When a (110) film of Ta8Zn (roughly 14 Å in thickness, outermost Ta sites occupied by Nb) is calculated with PBEsol+DMFT, the electronic heat capacity coefficient γ is 20.880 mJ/(mol K²).